Calculated properties

| compound | space group | measured | method | calculated band gap [eV] |
|---|---|---|---|---|
| monoclinic ThV2O6 | C2/m, #12 | - | HSE06 hybrid DFT | 2.67 |
| tetragonal SrGa2S4 (strontium thiogallate) | I422, #97 | SrGa2S4 (orthorhombic, Fddd): band gap = 4.4 eV | HSE06 hybrid DFT | 3.87 |